First-principles data

Calculations on Cs2RbPuO5 [Immm] with r²SCAN+U yield a Pu 5f orbital occupancy per atom of 4.8, a barycentre of the filled part of the Pu 5f band referenced to the valence band edge Ev of -1.81 eV, an O 2p orbital occupancy per atom of 4.7 and a barycentre of the filled part of the O 2p band referenced to the valence band edge Ev of -1.92 eV.
Calculations on Ba₂LaCu₃O₇ [P4mm, no. 99] with r2SCAN yield a Ba 5p orbital occupancy per atom of 5.9, a normalized first moment of the occupied Ba 5p projected density of states about EF of -11.06 eV, a La 5d orbital occupancy per atom of 1.2, a normalized first moment of the occupied La 5d projected density of states about EF of -3.52 eV, a La 4f orbital occupancy per atom of 0.3 and a normalized first moment of the occupied La 4f projected density of states about EF of -2.28 eV.
With r²SCAN+rVV10, we obtain for Sr2Sn2AsP [P4mm] a Sn 5s orbital occupancy per atom of 1.5, a normalized first moment of the occupied Sn 5s projected density of states about EF of -7.23 eV, a Sn 5p orbital occupancy per atom of 2.5, an As 4s orbital occupancy per atom of 1.7, a normalized first moment of the occupied As 4s projected density of states about EF of -10.33 eV and an As 4p orbital occupancy per atom of 4.4.
With r²SCAN+rVV10, we obtain for C₁₃H₁₃N₅S [P-1, no. 2] a S 3p orbital occupancy per atom of 4.4 and a barycentre of the filled part of the S 3p band referenced to the valence band edge Ev of -1.44 eV.
With r²SCAN+rVV10, we obtain for KCdPdCl₆ [C2, no. 5] a K 3p orbital occupancy per atom of 6.0, a barycentre of the filled part of the K 3p band referenced to the valence band edge Ev of -12.18 eV, a Cd 4d orbital occupancy per atom of 10, a barycentre of the filled part of the Cd 4d band referenced to the valence band edge Ev of -7.31 eV, a Pd 4d orbital occupancy per atom of 8.4 and a barycentre of the filled part of the Pd 4d band referenced to the valence band edge Ev of -3.25 eV.
With r2SCAN, we obtain for Sr₃Cu₆Ga₅ [Immm, no. 71] a Cu 3d orbital occupancy per atom of 9.7, a normalized first moment of the occupied Cu 3d projected density of states about EF of -3.24 eV, a Ga 4s orbital occupancy per atom of 1.5, a normalized first moment of the occupied Ga 4s projected density of states about EF of -6.16 eV, a Ga 4p orbital occupancy per atom of 2.7 and a normalized first moment of the occupied Ga 4p projected density of states about EF of -2.38 eV.
Calculations on Pd₈GaTe₂ [Immm, no. 71] with r2SCAN yield a Pd 4d orbital occupancy per atom of 9.3, a normalized first moment of the occupied Pd 4d projected density of states about EF of -2.98 eV, a Ga 4s orbital occupancy per atom of 1.2, a normalized first moment of the occupied Ga 4s projected density of states about EF of -7.05 eV, a Ga 4p orbital occupancy per atom of 2.0 and a normalized first moment of the occupied Ga 4p projected density of states about EF of -3.93 eV.
Calculations on Zr₂Pd₂Ga₃ [C2/m, no. 12] with r2SCAN yield a Ga 4p orbital occupancy per atom of 2.4 and a normalized first moment of the occupied Ga 4p projected density of states about EF of -3.35 eV.
With r²SCAN+rVV10, we obtain for Cu₃In₃SiSe₈ [P-4, no. 81] a Se 4p orbital occupancy per atom of 4.6 and a barycentre of the filled part of the Se 4p band referenced to the valence band edge Ev of -3.47 eV.
Calculations on LaMg₂Co [Cmcm, no. 63] with r2SCAN yield a La 5d orbital occupancy per atom of 2.9, a normalized first moment of the occupied La 5d projected density of states about EF of -1.69 eV, a La 4f orbital occupancy per atom of 0.2, a normalized first moment of the occupied La 4f projected density of states about EF of -1.12 eV, a Co 3d orbital occupancy per atom of 7.9 and a normalized first moment of the occupied Co 3d projected density of states about EF of -1.99 eV.
With r²SCAN+rVV10, we obtain for C₁₀H₁₀Cu₂O₁₂ [P2₁/c, no. 14] an O 2p orbital occupancy per atom of 4.8 and a barycentre of the filled part of the O 2p band referenced to the valence band edge Ev of -4.16 eV.
With r2SCAN, we obtain for La₂Y₂Au₃ [I2₁3, no. 199] an Au 5d orbital occupancy per atom of 9.5 and a normalized first moment of the occupied Au 5d projected density of states about EF of -5.14 eV.